Simulation summary

Ca3Al2Si3O12 (Ia-3d) was studied in DFT-r2SCAN, where its m_e* equals 0.64 m₀.
alpha′-NaV2O5 was studied in r2SCAN+U, where its m_e* equals 34.00 m₀.
the strontium bismuth indium oxide Sr2BiInO6 (P21/c) was studied in DFT-r2SCAN, where its m_e* equals 0.54 m₀.
the calcium iron fluoride CaFeF6 (P-1) was studied in r2SCAN+U, where its m_e* equals 13.00 m₀.
calcium titanate-type MgAl2O4 was studied in DFT (LDA), where its m_e* equals 0.39 m₀.
the thallium nickel vanadium fluoride Tl2NiVF6 (Fm-3m) was studied in r2SCAN+U, where its m_e* equals 0.96 m₀.
Within DFT-r2SCAN, the cadmium rhodium plutonium oxide CdRhPuO6 (P-31c) is found to have a m_e* of 7.40 m₀.
IrSbS4 (C2/m) was studied in r2SCAN+rVV10, where its m_e* equals 0.60 m₀.
In3AlP3As (P3m1) (-1.5% biaxial strain in the (0001) plane) was studied in DFT-r2SCAN, where its m_e* equals 0.10 m₀.
Within DFT-r2SCAN, Ca3WO5Cl2 (Pnma) is found to have a m_e* of 2.60 m₀.
Within DFT-PBEsol, ordered SrTe0.8Se0.2 (C2/m) (remark: doubtful) is found to have a m_e* of 0.34 m₀.
A freestanding sheet of NbSe2IBr (P-1) (1 monolayer) was studied in DFT (LDA), where its m_e* equals 0.85 m₀.
CsAsP2O8 (P-3) was studied in DFT-r2SCAN, where its m_e* equals 1.60 m₀.
Within LAK, the lithium tantalum telluride LiTaTe2 (P63/mmc) (remark: doubtful) is found to have a m_e* of 0.48 m₀.
CaGe3S4 (Pm) was studied in r2SCAN+rVV10, where its m_e* equals 0.32 m₀.
Rb2LiAgThO4 (Cm) was studied in DFT (LDA), where its m_e* equals 0.69 m₀.
HfHSeBr (R3m) was studied in r2SCAN+rVV10, where its m_e* equals 0.79 m₀.
Within r2SCAN+rVV10, the cesium cerium uranium sulfide Cs2Ce2US6 (C2/m) is found to have a m_e* of 19.00 m₀.
Within r2SCAN+rVV10, Ba3SiAs4 (Pnma) is found to have a m_e* of 1.50 m₀.
Within DFT-r2SCAN, the barium niobium oxide Ba7Nb3O15 (P1) is found to have a m_e* of 9.90 m₀.
Within DFT-PBEsol, the calcium aluminum telluride CaAl2Te4 (I422) (+2% isotropic strain within the (110) plane) is found to have a m_e* of 0.28 m₀.
C10H14O2 (P21) was studied in r2SCAN+rVV10, where its m_e* equals 21.00 m₀.
Within r2SCAN+rVV10, ScPoI (Pmmn) is found to have a m_e* of 0.82 m₀.
Within r2SCAN+rVV10, the potassium silver uranium telluride KAgUTe3 (Cmcm) is found to have a m_e* of 2.40 m₀.
the sodium silver rhenium oxide NaAgRe2O8 (C2/m) was studied in r2SCAN+rVV10, where its m_e* equals 4.20 m₀.
the lead thorium iodide PbThI6 (P-31c) was studied in r2SCAN+rVV10, where its m_e* equals 0.96 m₀.
BaCrP2O7 (P-1) was studied in r2SCAN+U, where its m_e* equals 35.00 m₀.
Within DFT-r2SCAN, the lithium barium nitride Li4BaN2 (I41/amd) is found to have a m_e* of 0.35 m₀.
the cadmium mercury zinc sulfide CdHgZn3S5 (R3m) was studied in r2SCAN-L, where its m_e* equals 0.15 m₀.
Within r2SCAN+rVV10, the potassium silver yttrium chloride KAgYCl6 (C2) is found to have a m_e* of 21.00 m₀.
CdFe2I6Cl2 (P-3) was studied in r2SCAN+U+rVV10, where its m_e* equals 5.00 m₀.
the magnesium cadmium zinc telluride MgCd2Zn4Te7 (R3m) was studied in DFT-r2SCAN, where its m_e* equals 0.12 m₀.